Simulation summary

r2SCAN shifted to the HSE06 gap+SOC gives Bi2MgHfO6 (P21/c) a lowest photon energy with direct absorption coefficient α_dir ≥ 1 μm⁻¹ of 3.54 eV, a theoretical absorption onset relative to the band gap of 0.08 eV, a lowest photon energy with direct absorption coefficient α_dir ≥ 10 μm⁻¹ of 3.78 eV, a coefficient of direct absorption for 589 nm light of 0.00 per μm and an ideal solar cell efficiency η (thickness L = 0.5 μm, direct absorption) of 1.1 %. r2SCAN+U predicts that monoclinic Ca2BiNiO6 (P2_1/m) has a magnitude of the Bi quadrupole coupling constant of 220 MHz and a highest Bi NQR frequency of 35.6 MHz. r2SCAN+SOC predicts that Mn3CoNi12 (P4/mmm) has a μ_orb of Co (spins ∥ c) of 0.075 Bohr magnetons and a Co orbital moment for magnetization along the a axis of 0.075 Bohr magnetons. r2SCAN meta-GGA predicts that SrMg4Cu2 (P42/mnm) has a DOS at the Fermi level of 0.45 per eV per atom.